Within DFT-r2SCAN, SrY₂In₂ (P4/mbm, tetragonal) is found to have a ΔE_hull of 110 meV atom⁻¹, a cohesive energy of 3.41 eV atom⁻¹, a density of states at the Fermi energy of 0.54 per eV per atom, a band-structure Sommerfeld coefficient γ_band of 6.40 mJ/(mol K²) and a mass per unit volume of 5.31 g/cm3.
HfTiCo2Ir2Zn2 (P-4m2) was studied in DFT-r2SCAN, where its ΔE_hull equals 48 meV atom⁻¹, its cohesive energy equals 5.25 eV atom⁻¹, its density of states at the Fermi energy equals 0.30 per eV per atom, its band-structure Sommerfeld coefficient γ_band equals 5.68 mJ/(mol K²), its mass per unit volume equals 12.75 g/cm3 and its energy of formation including the spin-orbit interaction equals -0.533 eV atom⁻¹.
Within DFT-r2SCAN, Ba₆Ag₅ (Immm, orthorhombic) is found to have a ΔE_hull of 38 meV atom⁻¹, a cohesive energy of 2.62 eV atom⁻¹, a density of states at the Fermi energy of 0.94 per eV per atom, a band-structure Sommerfeld coefficient γ_band of 24.3 mJ/(mol K²) and a mass per unit volume of 5.56 g/cm3.
TiNbSnC (P3̄m1, trigonal) was studied in DFT-r2SCAN, where its ΔE_hull equals 6 meV atom⁻¹, its cohesive energy equals 6.14 eV atom⁻¹, its density of states at the Fermi energy equals 0.45 per eV per atom, its band-structure Sommerfeld coefficient γ_band equals 4.20 mJ/(mol K²), its mass per unit volume equals 7.32 g/cm3 and its energy of formation including the spin-orbit interaction equals -0.639 eV atom⁻¹.
Ni₆AgAl (P4/mmm, tetragonal) was studied in DFT-r2SCAN, where its ΔE_hull equals 151 meV atom⁻¹, its cohesive energy equals 4.36 eV atom⁻¹, its density of states at the Fermi energy equals 0.71 per eV per atom, its band-structure Sommerfeld coefficient γ_band equals 13.44 mJ/(mol K²) and its mass per unit volume equals 8.74 g/cm3.
BaRh₂Ga₂ (Fddd, orthorhombic) was studied in DFT-r2SCAN, where its ΔE_hull equals 0.0 meV atom⁻¹, its cohesive energy equals 4.47 eV atom⁻¹, its density of states at the Fermi energy equals 0.06 per eV per atom, its band-structure Sommerfeld coefficient γ_band equals 0.70 mJ/(mol K²) and its mass per unit volume equals 7.44 g/cm3.
Within DFT-r2SCAN, MgMn₃Rh₄ (Pmmm, orthorhombic) is found to have a ΔE_hull of 0.0 meV atom⁻¹, a cohesive energy of 4.59 eV atom⁻¹, a density of states at the Fermi energy of 0.73 per eV per atom, a band-structure Sommerfeld coefficient γ_band of 13.84 mJ/(mol K²) and a mass per unit volume of 8.87 g/cm3.
PdRhO₃ (Cmmm, orthorhombic) was studied in DFT-r2SCAN, where its ΔE_hull equals 82 meV atom⁻¹, its cohesive energy equals 4.34 eV atom⁻¹, its density of states at the Fermi energy equals 0.28 per eV per atom, its band-structure Sommerfeld coefficient γ_band equals 3.35 mJ/(mol K²) and its mass per unit volume equals 7.64 g/cm3.
Within r2SCAN+rVV10, Cs₄AgSb₂Cl₁₂ (R3̄m, rhombohedral) is found to have a ΔE_hull of 0.0 meV atom⁻¹, a cohesive energy of 3.11 eV atom⁻¹, a density of states at the Fermi energy of 0.24 per eV per atom, a band-structure Sommerfeld coefficient γ_band of 10.6 mJ/(mol K²), a mass per unit volume of 3.78 g/cm3 and an energy of formation including the spin-orbit interaction of -1.648 eV atom⁻¹.
Within DFT-r2SCAN, Ti₃Ni₄Al₂ (P3̄m1, trigonal) is found to have a ΔE_hull of 26 meV atom⁻¹, a cohesive energy of 4.98 eV atom⁻¹, a density of states at the Fermi energy of 0.80 per eV per atom, a band-structure Sommerfeld coefficient γ_band of 17.01 mJ/(mol K²) and a mass per unit volume of 6.16 g/cm3.
Within DFT-r2SCAN, CoNi₃Si₄ (Pm, monoclinic) is found to have a ΔE_hull of 8 meV atom⁻¹, a cohesive energy of 5.14 eV atom⁻¹, a density of states at the Fermi energy of 0.25 per eV per atom, a band-structure Sommerfeld coefficient γ_band of 4.72 mJ/(mol K²) and a mass per unit volume of 6.11 g/cm3.
La₁₀Al₄Ge₁₁ (C2/m, monoclinic) was studied in DFT-r2SCAN, where its ΔE_hull equals 72 meV atom⁻¹, its cohesive energy equals 4.64 eV atom⁻¹, its density of states at the Fermi energy equals 0.43 per eV per atom, its band-structure Sommerfeld coefficient γ_band equals 25.2 mJ/(mol K²) and its mass per unit volume equals 6.16 g/cm3.
V₂C (P3̄m1, trigonal) was studied in DFT-r2SCAN, where its ΔE_hull equals 12 meV atom⁻¹, its cohesive energy equals 6.21 eV atom⁻¹, its density of states at the Fermi energy equals 0.35 per eV per atom, its band-structure Sommerfeld coefficient γ_band equals 2.49 mJ/(mol K²) and its mass per unit volume equals 5.86 g/cm3. In the lab, V2C (P-3m1) shows a density of 5.75 g/cm³ (Mo2C type, x-ray). In the lab, VC0.5 (alloy, orthorhombic, Pbcn) shows a Sommerfeld coefficient of 2.27 mJ/(mol K²).
CaYPt (Pnma) was studied in DFT-r2SCAN, where its ΔE_hull equals 10 meV atom⁻¹, its cohesive energy equals 4.88 eV atom⁻¹, its density of states at the Fermi energy equals 0.84 per eV per atom, its band-structure Sommerfeld coefficient γ_band equals 5.94 mJ/(mol K²), its mass per unit volume equals 6.88 g/cm3 and its energy of formation including the spin-orbit interaction equals -0.901 eV atom⁻¹.
Ca2Pd4InSb3 (P-4m2) was studied in DFT-r2SCAN, where its ΔE_hull equals 45 meV atom⁻¹, its cohesive energy equals 3.83 eV atom⁻¹, its density of states at the Fermi energy equals 0.47 per eV per atom, its band-structure Sommerfeld coefficient γ_band equals 11.1 mJ/(mol K²), its mass per unit volume equals 7.37 g/cm3 and its energy of formation including the spin-orbit interaction equals -0.763 eV atom⁻¹.
Within DFT-r2SCAN, Zr₆PtIn (Pm3̄, cubic) is found to have a ΔE_hull of 32 meV atom⁻¹, a cohesive energy of 5.71 eV atom⁻¹, a density of states at the Fermi energy of 1.11 per eV per atom, a band-structure Sommerfeld coefficient γ_band of 20.96 mJ/(mol K²), a mass per unit volume of 8.40 g/cm3 and an energy of formation including the spin-orbit interaction of -0.436 eV atom⁻¹.
Within DFT-r2SCAN, Sr₂PdAg₃ (Pmm2, orthorhombic) is found to have a ΔE_hull of 33 meV atom⁻¹, a cohesive energy of 3.06 eV atom⁻¹, a density of states at the Fermi energy of 0.36 per eV per atom, a band-structure Sommerfeld coefficient γ_band of 5.10 mJ/(mol K²) and a mass per unit volume of 6.49 g/cm3.
Within DFT-r2SCAN, Gd2Fe12P7 (Pm) is found to have a ΔE_hull of 40 meV atom⁻¹, a cohesive energy of 4.72 eV atom⁻¹, a density of states at the Fermi energy of 0.47 per eV per atom, a band-structure Sommerfeld coefficient γ_band of 23.3 mJ/(mol K²) and a mass per unit volume of 7.32 g/cm3.
ScZr₂ZnO (P4/mmm, tetragonal) was studied in DFT-r2SCAN, where its ΔE_hull equals 135 meV atom⁻¹, its cohesive energy equals 5.24 eV atom⁻¹, its density of states at the Fermi energy equals 0.59 per eV per atom, its band-structure Sommerfeld coefficient γ_band equals 6.90 mJ/(mol K²) and its mass per unit volume equals 6.08 g/cm3.
BaSrPt₁₀ (Pmmm, orthorhombic) was studied in DFT-r2SCAN, where its ΔE_hull equals 1 meV atom⁻¹, its cohesive energy equals 5.64 eV atom⁻¹, its density of states at the Fermi energy equals 0.52 per eV per atom, its band-structure Sommerfeld coefficient γ_band equals 14.8 mJ/(mol K²), its mass per unit volume equals 15.82 g/cm3 and its energy of formation including the spin-orbit interaction equals -0.553 eV atom⁻¹.
Within DFT-r2SCAN, Sc6AlAs2 (P-62m) is found to have a ΔE_hull of 49 meV atom⁻¹, a cohesive energy of 4.54 eV atom⁻¹, a density of states at the Fermi energy of 0.51 per eV per atom, a band-structure Sommerfeld coefficient γ_band of 10.89 mJ/(mol K²) and a mass per unit volume of 3.92 g/cm3.
Within DFT-r2SCAN, WFe₁₄Si (Cmmm, orthorhombic) is found to have a ΔE_hull of 57 meV atom⁻¹, a cohesive energy of 4.88 eV atom⁻¹, a density of states at the Fermi energy of 0.58 per eV per atom, a band-structure Sommerfeld coefficient γ_band of 22.1 mJ/(mol K²), a mass per unit volume of 8.71 g/cm3 and an energy of formation including the spin-orbit interaction of -0.009 eV atom⁻¹.
SrZnSn3 (I4mm) was studied in DFT-r2SCAN, where its ΔE_hull equals 89 meV atom⁻¹, its cohesive energy equals 2.90 eV atom⁻¹, its density of states at the Fermi energy equals 0.35 per eV per atom, its band-structure Sommerfeld coefficient γ_band equals 4.10 mJ/(mol K²), its mass per unit volume equals 6.09 g/cm3 and its energy of formation including the spin-orbit interaction equals -0.292 eV atom⁻¹.
MgZr2 (I4/mmm) was studied in DFT-r2SCAN, where its ΔE_hull equals 13 meV atom⁻¹, its cohesive energy equals 4.37 eV atom⁻¹, its density of states at the Fermi energy equals 0.77 per eV per atom, its band-structure Sommerfeld coefficient γ_band equals 5.43 mJ/(mol K²) and its mass per unit volume equals 4.92 g/cm3.